Compound & Symmetry & System & Functional & Calculated E_gap with SO coupling [eV] & Calculated bowing parameter b of the energy gap [eV] \\
\hline
Sn0.119Ge0.881O2 & P4_2/mnm & random substitutional alloy & HSE06 hybrid DFT & 3.51 & 1.12 \\